{"compound": "wurtzite beryllium telluride", "method": "PBEsol", "lowest ω_opt(Γ) (< 0 if imaginary) [1/cm]": 65.54, "average κ_L at 300 K [W/mK]": 68.09, "κ_lat ⊥ c at 300 K [W/mK]": 69.19, "lattice thermal conductivity κ_L along c at 300 K [W/mK]": 65.89, "mean phonon thermal conductivity κ_ph at 300 K, excluding phonon-isotope scattering [W/mK]": 133.4}
{"compound": "MoZr5", "space_group": "C2/m", "system": "(001) biaxial strain, ε = +1.2%", "method": "PET-OMat-S (machine-learned potential)", "lowest ω_opt(Γ) (< 0 if imaginary) [1/cm]": 42.70}
{"compound": "Rb2NaInI4", "space_group": "P2/m", "method": "PBEsol", "lowest ω_opt(Γ) (< 0 if imaginary) [1/cm]": 22.81, "⟨ε_∞⟩": 3.770, "n_∞ (orientational average)": 1.942}
{"compound": "AlN2Y", "space_group": "P2/m", "method": "PET-MAD-S 1.6 (machine-learned potential)", "lowest ω_opt(Γ) (< 0 if imaginary) [1/cm]": -298.1}
{"compound": "tungstic oxide", "space_group": "P4/nmm", "system": "strained +1.5% in shear between [001] and [110]", "method": "optB88-vdW", "lowest ω_opt(Γ) (< 0 if imaginary) [1/cm]": -210.6}
{"compound": "InPd3", "space_group": "Pm-3m", "system": "+1% axial strain in the [001] direction", "method": "LDA", "lowest ω_opt(Γ) (< 0 if imaginary) [1/cm]": 125.9}
{"compound": "diindium selenide", "space_group": "P-3m1", "system": "-1.5% biaxial strain in (11-20), no Poisson relaxation", "method": "r2SCAN", "lowest ω_opt(Γ) (< 0 if imaginary) [1/cm]": 80.71}
{"compound": "InSr4Zn", "space_group": "P4/mmm", "method": "PBEsol", "lowest ω_opt(Γ) (< 0 if imaginary) [1/cm]": 35.51, "300 K lattice-scattering resistivity in the basal plane [micro-ohm cm]": 34.21, "c-axis electron-phonon resistivity at 300 K [micro-ohm cm]": 36.56, "EPC constant λ": 0.279, "electronic mean free path at T = 300 K [nm]": 7.358}
{"compound": "calcium disilicide", "space_group": "P4_332", "system": "in the unit cell of SrSi2", "method": "r2SCAN", "lowest ω_opt(Γ) (< 0 if imaginary) [1/cm]": 51.88}
{"compound": "NiSn", "space_group": "P6_3/mmc", "system": "in the unit cell of PtSn", "method": "HISS", "lowest ω_opt(Γ) (< 0 if imaginary) [1/cm]": 88.91}
{"compound": "B4Mo2Ti", "space_group": "Immm", "method": "PET-OMAD-S (machine-learned potential)", "lowest ω_opt(Γ) (< 0 if imaginary) [1/cm]": 178.2}
{"compound": "Br4Li2Mg", "space_group": "Cmmm", "system": "strained +0.75% in shear between [100] and [001]", "method": "PBE0", "lowest ω_opt(Γ) (< 0 if imaginary) [1/cm]": 61.45}
{"compound": "cadmium zirconate", "space_group": "Pnma", "system": "in the unit cell of CaZrO3", "method": "r2SCAN+D3(BJ)-ATM", "lowest ω_opt(Γ) (< 0 if imaginary) [1/cm]": -33.58, "⟨ε_∞⟩": 4.910, "n_∞ (orientational average)": 2.216}
{"compound": "C2HgN2S2", "space_group": "C2/m", "system": "at 2 GPa", "method": "LDA", "lowest ω_opt(Γ) (< 0 if imaginary) [1/cm]": 37.35}
{"compound": "As2Ga3InP2", "space_group": "P3m1", "method": "LDA", "lowest ω_opt(Γ) (< 0 if imaginary) [1/cm]": 46.23}
{"compound": "As3Hf2S", "space_group": "P4mm", "method": "MACE-MPA-0 (machine-learned potential)", "lowest ω_opt(Γ) (< 0 if imaginary) [1/cm]": 61.34}